First-principles data

Ba₂Cu₃Al₅ [#72] by r2SCAN → orbital-resolved DOS at E_F for Ba 5d (eV⁻¹ per Ba atom) 0.69, orbital-resolved DOS at E_F for Cu 3d (eV⁻¹ per Cu atom) 0.11, orbital-resolved DOS at E_F for Al 3p (eV⁻¹ per Al atom) 0.60
SrCuH₃ [#36] by r2SCAN → energy above the convex hull 10 meV per atom, cohesive energy (E_coh) 2.96 eV per atom, mass density 4.15 g cm⁻³
LaNiIrAl₅ [#44] by r2SCAN → La 5d PDOS per atom integrated over occupied states 2.1, E_F-referenced center of mass of the occupied La 5d partial DOS -2.35 eV, La 4f PDOS per atom integrated over occupied states 0.2, E_F-referenced center of mass of the occupied La 4f partial DOS -1.51 eV, Ni 3d PDOS per atom integrated over occupied states 8.9, E_F-referenced center of mass of the occupied Ni 3d partial DOS -2.33 eV
Sn3P4 [C2/m] by r2SCAN → Sn 5s PDOS per atom integrated over occupied states 1.5, E_F-referenced center of mass of the occupied Sn 5s partial DOS -7.34 eV, Sn 5p PDOS per atom integrated over occupied states 2.1, P 3p PDOS per atom integrated over occupied states 3.6, E_F-referenced center of mass of the occupied P 3p partial DOS -3.68 eV